| Formula | Space group | Functional | Result |
|---|---|---|---|
| NaAlS2 | R3m | DFT-LDA | volume of the conventional unit cell (hexagonal axes, 12 atoms) 226.2 Å³ |
| Nowotny–Juza LiZnAs | - | r²SCAN | unit cell volume 206.1 Å³; number of formula units Z 4 |
| lillianite (Pb3Bi2S6) | - | rVV10 | unit cell volume 1188 Å³; number of formula units Z 4 |
| ordered W0.5Mo0.5Si2 | P4/mmm | r²SCAN | unit-cell volume (6 atoms) 80.34 Å³; volume per atom 13.39 Å³ |
| CsCdVCl6 (cesium cadmium vanadium chloride) | C2 | r2SCAN+U+rVV10 | volume of the conventional unit cell 567.0 Å³; number of formula units Z 2 |
| BiMg2InN4 (bismuth magnesium indium nitride) | Pmn2_1 | HSE | cell volume 232.0 Å³; number of formula units Z 2; volume per atom 14.50 Å³ |
| Al2Si2O7 | C2/c | GGA-PBEsol | unit cell volume (Z = 4) 466.8 Å³ |
| TiHfGe | P4/nmm | r²SCAN | volume of the conventional unit cell (6 atoms) 109.6 Å³; volume per atom 18.27 Å³ |
| Sr-Mg-Ag-Ga compound SrMgAg2Ga2 | P-3m1 | GGA-PBEsol | unit cell volume (6 atoms) 128.5 Å³ |
| CaWF6 (calcium tungsten fluoride) | Fm-3m | r²SCAN | unit-cell volume 600.4 Å³; number of atoms in the cell 32 |
| BiCu2In3Te4 (bismuth copper indium telluride) | I-4m2 | HSE | cell volume 642.6 Å³; number of formula units Z 2 |
| La-Y-Au-Hg compound La5YAu4Hg2 | I4mm | r2SCAN+SOC | conventional cell volume 645.5 Å³; number of atoms in the cell 24; volume per atom 26.89 Å³ |
| Ru2CuNi | P3m1 | GGA-PBEsol | unit cell volume 49.48 Å³; number of atoms in the cell 4 |
| Ca5MgP4 (calcium magnesium phosphide) | Pnma | r2SCAN+rVV10 | unit-cell volume 967.6 Å³; number of formula units Z 4 |
| SrYAgSe3 | Cmcm | HSE | conventional cell volume 618.6 Å³; number of atoms in the cell 24; volume per atom 25.78 Å³ |
| Cd3S2Te | P3m1 | GGA-PBEsol | cell volume V 165.8 Å³; number of atoms in the cell 6 |